Simulation summary

hybrid DFT (HSE06) predicts that monoclinic copper germanium sulfide has a volume of the conventional unit cell of 447.6 Å³ and a number of atoms in the cell of 24.
optB86b-vdW gives SrB₂SiO₆ (R3̄) a volume of the conventional unit cell (hexagonal axes) of 307.6 Å³, a number of atoms in the cell of 30 and a volume per atom of 10.25 Å³.
DFT (LDA) predicts that AlInO₂Cl₂ (Pmm2) has a volume of the conventional unit cell of 98.01 Å³ and a number of atoms in the cell of 6.
DFT-PBEsol gives WMoC (P3m1) a volume of the conventional unit cell (3 atoms) of 36.90 Å³.
r2SCAN+rVV10 predicts that CaZnOS (calcium zinc oxysulfide) (P6₃mc) has a volume of the conventional unit cell (8 atoms) of 136.4 Å³.
DFT (r2SCAN) predicts that SbNbO₄ (P2₁/c) has a volume of the conventional unit cell of 336.3 Å³ and a number of formula units Z of 4.
r2SCAN+D3(BJ) gives Cu2ZrTe3 (P21/m) a volume of the conventional unit cell (12 atoms) of 307.9 Å³.
hybrid DFT (HSE06) gives Cs₂AgBiBr₆ (cesium silver bismuth bromide) (Fm3̄m) a volume of the conventional unit cell of 1487 Å³, a number of atoms in the cell of 40 and a volume per atom of 37.17 Å³.
SevenNet-l3i5 (machine-learned potential) predicts that Fe₃Co₄Ga₂ (P3̄m1) has a volume of the conventional unit cell of 105.4 Å³ and a number of atoms in the cell of 9.
DFT (r2SCAN) predicts that Ru₄PbSi₃ (R3) has a volume of the conventional unit cell (hexagonal axes) of 351.6 Å³ and a number of formula units Z of 3.
DFT-PBE predicts that Mn₄N (tetramanganese nitride) (Pm3̄m) (remark: doubtful) has a volume of the conventional unit cell (5 atoms) of 52.83 Å³.
DFT (r2SCAN) predicts that Y₂NiZn (P4/mmm) has a volume of the conventional unit cell of 83.21 Å³, a number of atoms in the cell of 4 and a volume per atom of 20.80 Å³.
DFT-PBEsol predicts that Sc₂Rh₄TlAl (P4/mmm) has a volume of the conventional unit cell of 124.1 Å³, a number of formula units Z of 1 and a volume per atom of 15.51 Å³.
revPBE gives NiTeSe (P3m1) a volume of the conventional unit cell (Z = 1) of 65.86 Å³.
DFT (r2SCAN) predicts that Ba₃GaSn₅H (P3m1) has a volume of the conventional unit cell (10 atoms) of 313.2 Å³.
DFT-PBE gives ordered TiSi₀.₅Ge₁.₅ (C2) a volume of the conventional unit cell of 187.8 Å³ and a number of atoms in the cell of 12.